{"compound": "CoNiRhPt", "space_group": "I-4m2", "method": "r2SCAN", "450 nm reflectance [%]": 67, "550 nm reflectance [%]": 69, "633 nm reflectance [%]": 72, "650 nm reflectance [%]": 71}
{"compound": "TaPd4Cu5", "space_group": "P-1", "method": "r2SCAN", "n(Ta 5d) per atom summed over filled states": 3.9, "band center ε_5d − E_F of occupied Ta states [eV]": -3.46, "n(Pd 4d) per atom summed over filled states": 9.3, "band center ε_4d − E_F of occupied Pd states [eV]": -3.49, "n(Cu 3d) per atom summed over filled states": 9.7, "band center ε_3d − E_F of occupied Cu states [eV]": -2.75}
{"compound": "SrGaOsO5", "space_group": "C2/c", "method": "r2SCAN", "average osmium spin moment with its induced spin polarisation included [μ_B]": 2.51}
{"compound": "K6Ca4Mn10Sn3Sb7", "space_group": "P4mm", "method": "r2SCAN", "average volume per atom [Å3/atom]": 27.6}
{"compound": "sinoite (Si2N2O)", "system": "O_N–H_i complex", "method": "r2SCAN", "remark": "the host may rearrange around O_N–H_i(-2)", "transition level (0/2−) above E_v [eV]": 5.07}
{"compound": "C15H12ClN3O4", "space_group": "Cc", "method": "HSE06", "computed energy gap [eV]": 2.87}
{"compound": "SrRh2As2", "space_group": "P2_1/c", "system": "point defect La_Sr, 1 in 8", "method": "r2SCAN", "average DOS within approximately ±0.4 eV of the Fermi level [states/eV per atom]": 0.434}
{"compound": "Ag2CdSiS4", "space_group": "Pmn21", "system": "+1.2% shear strain between [010] and [100]", "method": "HSE06", "lowest Γ-point phonon frequency excluding acoustic modes (imaginary reported as negative) [cm⁻¹]": 35.08}
{"compound": "Cs2AgCuF6", "space_group": "I4/mmm", "method": "r2SCAN", "energy above hull (E_hull) [meV/atom]": 0.0, "cohesive energy [eV per atom]": 3.58, "crystal density [g/cm^3]": 5.61}
{"compound": "C9H10HoN3O9", "space_group": "P-1", "method": "r2SCAN+rVV10", "elastic modulus c11 [GPa]": 54.3, "elastic modulus c12 [GPa]": 29.3, "elastic modulus c13 [GPa]": 28.9, "elastic modulus c22 [GPa]": 37.4, "elastic modulus c23 [GPa]": 25.7, "elastic modulus c33 [GPa]": 55.3}
{"compound": "IrN2", "space_group": "P21/c", "system": "holes", "method": "r2SCAN with spin–orbit coupling", "remark": "The undoped crystal's own electrons and holes change the coefficient by 10 μV/K or more up to 10¹⁹ per cm³ at 600 K and up to 10²⁰ at 900 K, and the second set's often at heavier doping and lower temperature too. Those values hang on the gap, and on giving electrons and holes the same relaxation time. r2SCAN usually makes a gap too narrow. HSE06 gives these bands a gap of 1.10 eV", "S (300 K, doping 1e+18 cm⁻³) [uV/K]": 463, "S (300 K, doping 1e+19 cm⁻³) [uV/K]": 278, "S (300 K, doping 1e+20 cm⁻³) [uV/K]": 164, "S (300 K, doping 1e+21 cm⁻³) [uV/K]": 65}
{"compound": "Ba3Sr2Sb3", "space_group": "P6_3/mcm", "method": "r2SCAN+rVV10", "number of electrons outside the atoms per formula unit": 0.30}